Calculated properties

With r2SCAN meta-GGA, we obtain for Co2MnGe in Fm-3m an interband imaginary permittivity ε″ at 0.5 eV of 23, an interband imaginary permittivity ε″ at 0.75 eV of 11, an interband imaginary permittivity ε″ at 1 eV of 9.6, an interband imaginary permittivity ε″ at 1.25 eV of 8.2 and an interband imaginary permittivity ε″ at 1.5 eV of 7.7.

With r2SCAN meta-GGA, we obtain for Ag4SF2 in P21/m an interband imaginary permittivity ε″ at 3 eV of 6.0 and an interband imaginary permittivity ε″ at 5 eV of 4.8.

With r2SCAN meta-GGA, we obtain for Co3CdN in Pm-3m an interband imaginary permittivity ε″ at 3 eV of 15 and an interband imaginary permittivity ε″ at 5 eV of 14.

Calculations on Mg5Rh6Zn in Immm with r2SCAN meta-GGA yield an interband imaginary permittivity ε″ at 3 eV of 9.7 and an interband imaginary permittivity ε″ at 5 eV of 6.0.

Calculations on tetragonal Cu1 Nb1 Pt2 in I4/mmm, no. 139 with r2SCAN meta-GGA yield an interband imaginary permittivity ε″ at 3 eV of 28 and an interband imaginary permittivity ε″ at 5 eV of 9.5.

With r2SCAN meta-GGA, we obtain for tetragonal Ir2 Mg1 Zr2 in P4/mbm, no. 127 an interband imaginary permittivity ε″ at 0.5 eV of 59, an interband imaginary permittivity ε″ at 0.75 eV of 33, an interband imaginary permittivity ε″ at 1 eV of 25, an interband imaginary permittivity ε″ at 1.25 eV of 22, an interband imaginary permittivity ε″ at 1.5 eV of 19 and an interband imaginary permittivity ε″ at 2 eV of 16.

Calculations on orthorhombic Au2 Pd1 Zr1 in Pmmn, no. 59 with r2SCAN meta-GGA yield an interband imaginary permittivity ε″ at 0.5 eV of 58, an interband imaginary permittivity ε″ at 0.75 eV of 28, an interband imaginary permittivity ε″ at 1 eV of 22, an interband imaginary permittivity ε″ at 1.25 eV of 23, an interband imaginary permittivity ε″ at 1.5 eV of 17 and an interband imaginary permittivity ε″ at 2 eV of 13.

With r2SCAN meta-GGA, we obtain for rhombohedral In2 Sr2 Zn15 in R-3m, no. 166 an interband imaginary permittivity ε″ at 3 eV of 13 and an interband imaginary permittivity ε″ at 5 eV of 3.2.

Calculations on Ni3O4 in Fd-3m with r²SCAN+U yield an interband imaginary permittivity ε″ at 0.5 eV of 7.6, an interband imaginary permittivity ε″ at 0.75 eV of 1.8, an interband imaginary permittivity ε″ at 1 eV of 3.2, an interband imaginary permittivity ε″ at 1.25 eV of 7.0, an interband imaginary permittivity ε″ at 1.5 eV of 7.2 and an interband imaginary permittivity ε″ at 2 eV of 6.2.

Calculations on orthorhombic Al10 Mg1 Ru2 in Cmcm, no. 63 with r2SCAN meta-GGA yield an interband imaginary permittivity ε″ at 0.5 eV of 64, an interband imaginary permittivity ε″ at 0.75 eV of 42, an interband imaginary permittivity ε″ at 1 eV of 34, an interband imaginary permittivity ε″ at 1.25 eV of 32, an interband imaginary permittivity ε″ at 1.5 eV of 29 and an interband imaginary permittivity ε″ at 2 eV of 28.

Calculations on orthorhombic Au3 Ba2 Cu1 in Fmmm, no. 69 with r2SCAN meta-GGA yield an interband imaginary permittivity ε″ at 0.5 eV of 26, an interband imaginary permittivity ε″ at 0.75 eV of 23, an interband imaginary permittivity ε″ at 1 eV of 11, an interband imaginary permittivity ε″ at 1.25 eV of 9.5, an interband imaginary permittivity ε″ at 1.5 eV of 13 and an interband imaginary permittivity ε″ at 2 eV of 13.

With r2SCAN meta-GGA, we obtain for tetragonal Ir5 Mo4 V1 in P4/mmm, no. 123 an interband imaginary permittivity ε″ at 3 eV of 28 and an interband imaginary permittivity ε″ at 5 eV of 14.

With r2SCAN meta-GGA, we obtain for orthorhombic Al5 Ge5 V2 in Cmcm, no. 63 an interband imaginary permittivity ε″ at 3 eV of 25 and an interband imaginary permittivity ε″ at 5 eV of 13.

With r2SCAN meta-GGA, we obtain for tetragonal Cl1 Ga4 La3 in I4/mcm, no. 140 an interband imaginary permittivity ε″ at 3 eV of 13 and an interband imaginary permittivity ε″ at 5 eV of 8.4.

With r2SCAN meta-GGA, we obtain for Sr3Cu4Zn2 in C2/m an interband imaginary permittivity ε″ at 0.5 eV of 99, an interband imaginary permittivity ε″ at 0.75 eV of 52, an interband imaginary permittivity ε″ at 1 eV of 32, an interband imaginary permittivity ε″ at 1.25 eV of 22, an interband imaginary permittivity ε″ at 1.5 eV of 15 and an interband imaginary permittivity ε″ at 2 eV of 9.2.

Calculations on hexagonal In3 Mg10 Zn3 in P-62m, no. 189 with r2SCAN meta-GGA yield an interband imaginary permittivity ε″ at 0.5 eV of 191, an interband imaginary permittivity ε″ at 0.75 eV of 115, an interband imaginary permittivity ε″ at 1 eV of 71, an interband imaginary permittivity ε″ at 1.25 eV of 51, an interband imaginary permittivity ε″ at 1.5 eV of 37 and an interband imaginary permittivity ε″ at 2 eV of 18.

Calculations on tetragonal Ga8 In2 Zn1 in P4/mmm, no. 123 with r2SCAN meta-GGA yield an interband imaginary permittivity ε″ at 0.5 eV of 205, an interband imaginary permittivity ε″ at 0.75 eV of 163, an interband imaginary permittivity ε″ at 1 eV of 85, an interband imaginary permittivity ε″ at 1.25 eV of 57, an interband imaginary permittivity ε″ at 1.5 eV of 40 and an interband imaginary permittivity ε″ at 2 eV of 21.

Calculations on PaPdP2 in I4/mmm with r2SCAN meta-GGA yield an interband imaginary permittivity ε″ at 3 eV of 14 and an interband imaginary permittivity ε″ at 5 eV of 11.

Calculations on WIrB4 in P-6m2 with r2SCAN meta-GGA yield an interband imaginary permittivity ε″ at 3 eV of 15 and an interband imaginary permittivity ε″ at 5 eV of 12.

Calculations on orthorhombic Cu6 Pd6 Sr1 in Immm, no. 71 with r2SCAN meta-GGA yield an interband imaginary permittivity ε″ at 0.5 eV of 81, an interband imaginary permittivity ε″ at 0.75 eV of 30, an interband imaginary permittivity ε″ at 1 eV of 22, an interband imaginary permittivity ε″ at 1.25 eV of 24, an interband imaginary permittivity ε″ at 1.5 eV of 24 and an interband imaginary permittivity ε″ at 2 eV of 17.

Calculations on Ta2CSeS in P3m1 with r²SCAN+rVV10 yield an interband imaginary permittivity ε″ at 0.5 eV of 41, an interband imaginary permittivity ε″ at 0.75 eV of 46, an interband imaginary permittivity ε″ at 1 eV of 20, an interband imaginary permittivity ε″ at 1.25 eV of 9.2, an interband imaginary permittivity ε″ at 1.5 eV of 5.9 and an interband imaginary permittivity ε″ at 2 eV of 4.8.

With r²SCAN+rVV10, we obtain for orthorhombic Si2 Te1 in Cmcm, no. 63 an interband imaginary permittivity ε″ at 0.5 eV of 0.31, an interband imaginary permittivity ε″ at 0.75 eV of 0.83, an interband imaginary permittivity ε″ at 1 eV of 0.94, an interband imaginary permittivity ε″ at 1.25 eV of 1.6, an interband imaginary permittivity ε″ at 1.5 eV of 1.2 and an interband imaginary permittivity ε″ at 2 eV of 2.0.

With r2SCAN meta-GGA, we obtain for rhombohedral Ag2 Al7 La2 Sr1 in R-3m, no. 166 an interband imaginary permittivity ε″ at 0.5 eV of 42, an interband imaginary permittivity ε″ at 0.75 eV of 38, an interband imaginary permittivity ε″ at 1 eV of 35, an interband imaginary permittivity ε″ at 1.25 eV of 34, an interband imaginary permittivity ε″ at 1.5 eV of 36 and an interband imaginary permittivity ε″ at 2 eV of 28.

With r2SCAN meta-GGA, we obtain for orthorhombic Cu1 Ge2 Mg2 Ni1 in Ibam, no. 72 an interband imaginary permittivity ε″ at 0.5 eV of 66, an interband imaginary permittivity ε″ at 0.75 eV of 33, an interband imaginary permittivity ε″ at 1 eV of 21, an interband imaginary permittivity ε″ at 1.25 eV of 14, an interband imaginary permittivity ε″ at 1.5 eV of 11 and an interband imaginary permittivity ε″ at 2 eV of 8.6.

Calculations on monoclinic Pd3 Pt1 Si4 in Pm, no. 6 with r2SCAN meta-GGA yield an interband imaginary permittivity ε″ at 3 eV of 15 and an interband imaginary permittivity ε″ at 5 eV of 9.7.

Calculations on LaIrSb in Pnma with r2SCAN meta-GGA yield an interband imaginary permittivity ε″ at 3 eV of 13 and an interband imaginary permittivity ε″ at 5 eV of 12.

Calculations on orthorhombic Ag1 Ca3 Ge3 in Cmcm, no. 63 with r2SCAN meta-GGA yield an interband imaginary permittivity ε″ at 3 eV of 13 and an interband imaginary permittivity ε″ at 5 eV of 5.8.

With r2SCAN meta-GGA, we obtain for orthorhombic Ga2 Pd5 Y1 in Immm, no. 71 an interband imaginary permittivity ε″ at 0.5 eV of 37, an interband imaginary permittivity ε″ at 0.75 eV of 40, an interband imaginary permittivity ε″ at 1 eV of 35, an interband imaginary permittivity ε″ at 1.25 eV of 28, an interband imaginary permittivity ε″ at 1.5 eV of 29 and an interband imaginary permittivity ε″ at 2 eV of 22.

Calculations on Bi5Se5S2 in C2/m with r²SCAN+rVV10 yield an interband imaginary permittivity ε″ at 3 eV of 24 and an interband imaginary permittivity ε″ at 5 eV of 6.4.

With r2SCAN meta-GGA, we obtain for Mg2Pt4Ga3 in Cmce an interband imaginary permittivity ε″ at 3 eV of 10 and an interband imaginary permittivity ε″ at 5 eV of 5.9.

With r2SCAN meta-GGA, we obtain for BaCu2BSe4 in I-42m an interband imaginary permittivity ε″ at 3 eV of 3.4 and an interband imaginary permittivity ε″ at 5 eV of 7.8.

Calculations on monoclinic As1 S2 Sc6 Te3 in C2/m, no. 12 with r2SCAN meta-GGA yield an interband imaginary permittivity ε″ at 0.5 eV of 44, an interband imaginary permittivity ε″ at 0.75 eV of 21, an interband imaginary permittivity ε″ at 1 eV of 7.5, an interband imaginary permittivity ε″ at 1.25 eV of 6.5, an interband imaginary permittivity ε″ at 1.5 eV of 9.8 and an interband imaginary permittivity ε″ at 2 eV of 11.